Compound  Symmetry  Case  Method  Remark  Result
MgSnSSe  P63mc, hexagonal  with the lattice vectors of CdSnSSe  r²SCAN+rVV10  -  median optical transition energy 4.548 eV
ScCuO2  C2/m, monoclinic  -  mBJ  -  median optical transition energy 6.250 eV
Al2SeSCl2  Pm, monoclinic  -  G0W0+BSE  -  median optical transition energy 8.200 eV
ordered Sn0.5Ge0.5O  Pc, monoclinic  +1% (010) biaxial strain  rev-vdW-DF2  -  median optical transition energy 4.655 eV; strain energy 0.320 meV/atom; average in-plane normal stress (+ tensile, − compressive) 0.468 GPa
KRbU2O6  Fm-3m, cubic  +3% [111] uniaxial strain  sX-LDA  doubtful: the result may have an error that comes from the set-up or the analysis  median optical transition energy 10.30 eV
SbGaO3  Pnma, orthorhombic  -  HSE06+BSE  -  median optical transition energy 6.112 eV